First-principles data

compound & system & theory & remark & result \\
\hline
Ga in place of Ge or Si at the interface of Si0.5Ge0.5 on Si(111) & 1.95×10¹⁴ per cm² & r2SCAN & the alloy is an ordered stand-in & ΔE vs. main interface site (Si site, Si interior) 0.26 eV; energy at the substitutional site in the sixth Si atomic layer relative to the main interface site 0.25 eV; energy at the substitutional site in the third Si atomic layer relative to the main interface site 0.23 eV; energy change on moving the impurity from the main interface site to a substitutional site in the first silicon atomic layer 0.13 eV; E(Si site, 1st atomic layer of Si$_{0.5}$Ge$_{0.5}$) − E(main interface site) 0.02 eV; energy difference ΔE (Ge site in the 2nd Si$_{0.5}$Ge$_{0.5}$ atomic plane minus main interfacial site) 0.03 eV \\
interstitial O at the type-B CoSi$_2$(111)/Si(111) interface & 1.95×10¹⁴/cm² & r2SCAN & the contact is strongly strained; an idealized interface; this method failed its lab check & E(interstitial in Si interior) − E(main interface site) -0.04 eV; energy difference, interfacial interstitial minus principal interface site 0.00 eV; interstitial energy in the CoSi$_2$ interior with respect to the main interface site 1.16 eV \\
lead occupying Ge or Si lattice sites at the interface of germanium on (001)-oriented silicon & 1.69×10¹⁴/cm² & HSE06 & - & ΔE vs. main interface site (Si site, Si interior) 0.07 eV; energy change on moving the impurity from the main interface site to a substitutional site in the first silicon atomic layer 0.02 eV; energy at the substitutional site in the second Ge atomic layer relative to the main interface site 0.00 eV; ΔE vs. main interface site (Ge site, Ge interior) 0.00 eV \\
substitutional Mg impurity (Ge or Si site) at the Si$_{0.75}$Ge$_{0.25}$-on-Si(001) interface & 1.69×10¹⁴/cm² & r2SCAN & the alloy is an ordered stand-in & energy difference ΔE (Ge site in the 2nd Si$_{0.75}$Ge$_{0.25}$ atomic plane minus main interfacial site) 0.07 eV; energy difference ΔE (Si site in the 2nd Si$_{0.75}$Ge$_{0.25}$ atomic plane minus main interfacial site) 0.00 eV; ΔE (substituting for Si in bulk Si$_{0.75}$Ge$_{0.25}$, relative to the main interface site) -0.06 eV \\
Ga_Si substitutional impurity at the NiSi$_2$(110)∥Si(110) interface & 1.59×10¹⁴/cm² & HSE06 & an idealized interface; the same calculation in r2SCAN failed its lab check & ΔE vs. main interface site (Si site, Si interior) 1.31 eV; energy at the substitutional site in the third Si atomic layer relative to the main interface site 0.88 eV; E(Si site, 1st atomic layer of NiSi$_2$) − E(main interface site) 0.00 eV; energy difference ΔE (Si site in the 2nd NiSi$_2$ atomic plane minus main interfacial site) 0.04 eV; ΔE (substituting for Si in bulk NiSi$_2$, relative to the main interface site) -0.08 eV \\